DFT results

Compound  Space group  Theory  Reflectance at 450 nm [%]  Reflectance at 550 nm [%]  Reflectance at 633 nm [%]  Reflectance at 650 nm [%]
LaSbOTe2  P4/nmm  r2SCAN+rVV10  41  50  53  52
BiSc<sub>8</sub>S<sub>4</sub>  I4/m, tetragonal  DFT (r2SCAN)  37  46  52  52
SrGa<sub>3</sub>Al<sub>4</sub>  P4/mmm, tetragonal  DFT (r2SCAN)  70  60  66  66
Ta2MoPd  P4/mmm  DFT (r2SCAN)  58  55  53  53
TiNbCu<sub>2</sub>Si<sub>4</sub>  P4mm, tetragonal  DFT (r2SCAN)  51  50  57  58
MgIn<sub>3</sub>Sn<sub>2</sub>  Cmmm, orthorhombic  DFT (r2SCAN)  87  86  87  87
Pd<sub>5</sub>CuAs  P4/mmm, tetragonal  DFT (r2SCAN)  56  55  55  56
Rb<sub>2</sub>Te<sub>2</sub>Se<sub>3</sub>  C2/m, monoclinic  r2SCAN+rVV10  30  51  46  45
NbPd<sub>2</sub>Pt<sub>4</sub>  C2/m, monoclinic  DFT (r2SCAN)  66  65  64  64
AuGeTe  Pmn2<sub>1</sub>, orthorhombic  r2SCAN+rVV10  51  52  51  51
PdTe<sub>2</sub>  Pnma, orthorhombic  r2SCAN+rVV10  64  67  68  68